First-principles data

Within r2SCAN+U, SrInMoF6 [P-31c] is found to have a me* of 0.80 mₑ. Within r2SCAN+U, tetragonal Na₂UNbO₆ (sodium uranium niobium oxide) [P4mm, no. 99] is found to have a me* of 4.50 mₑ. Within r2SCAN+rVV10, AgCd2AlTe4 [I-42m] is found to have a dν/dP of the highest-wavenumber mode of 8.8 cm-1/GPa, a mode Grüneisen parameter of the highest-frequency phonon of 1.32, a lowest Grüneisen parameter among modes from 50 cm-1 upward of -0.9 and a B of 46 GPa. Within DFT-r2SCAN, ZrCoGe [Pnma] (-2% uniaxial strain along [010]) is found to have a longest center-to-vertex distance in the Zr coordination polyhedron of 3.470 angstrom and a strain averaged over the two transverse directions of 0.656 %. Within DFT-r2SCAN, tetragonal UCuPN [P4/nmm, no. 129] is found to have a computed Eg of 0.00 eV. orthorhombic ordered Cd₀.₅Hg₀.₅S₀.₅Se₀.₅ [Pmm2, no. 25] was studied in GW (G0W0 from r2SCAN), where its computed smallest direct gap equals 0.651 eV. Within r2SCAN+rVV10 with HSE06 band edges, the K₂PdCl₄(111)/BiOBr(001) heterojunction is found to have a valence band offset of K₂PdCl₄ with respect to BiOBr of 0.68 eV. The 99Ru Mössbauer spectrum of Y2Ru2Si [C2/c] was studied in DFT-r2SCAN, where its δ(Ru) relative to metallic Ru equals 0.04 mm/s, its Ru quadrupole interaction eQV_zz equals -1.03 mm/s, its electric field gradient Vzz at Ru equals -13.3 ×10²¹ V/m² and its asymmetry parameter of the electric field gradient at Ru equals 0.53. Within r2SCAN+rVV10, Na2DyBiSe4 [P2/m] (remark: 4f levels left out) is found to have an energy above the convex hull of 4 meV per atom, a theoretical density of 5.91 g/cm^3 and a ΔHf (incl. SOC) of -1.387 eV/atom. Within DFT-PBEsol, rhombohedral Sc₂ZnO₄ (scandium zinc oxide) [R3m, no. 160] is found to have a n∞ (orientational average) of 2.133 and a Δn (ne − no) of -0.047. Within DFT-r2SCAN, hexagonal ordered W₀.₅Mo₀.₅MnP₂ [P6̄m2, no. 187] is found to have a real part of the dielectric function at 633 nm of 11 and an imaginary dielectric function ε2(633 nm) of 21. Mg4Au2Sn [R-3m] was studied in DFT-r2SCAN, where its plasma energy ħω_p equals 5.44 eV, its vF,rms equals 8.51 ×10⁵ m/s, its product of resistivity and mean free path equals 15.0 ×10⁻¹⁶ Ω m², its smallest principal plasma frequency equals 5.00 eV, its largest principal value of ωp equals 5.64 eV and its ρ0λ along the best axis equals 13.9 ×10⁻¹⁶ Ω m².